Computed values

Compound, Symmetry, Functional, Cell volume [Å³], Number of atoms in the cell
ScMg2TaO6, Fm-3m, PBE, 510.1, 40